At the PBEsol+DMFT level, intermetallic Nb2V3Al [No. 166] shows a Sommerfeld coefficient of 17.742 mJ/(mol K²).
At the PBEsol+DMFT level, a film, in (100) orientation, of intermetallic TiPd2Sn (film thickness ca. 8 Å, Miller indices {110} in the underlying tetragonal lattice, Rh substitution at the outermost Pd positions) shows a Sommerfeld coefficient of 20.876 mJ/(mol K²).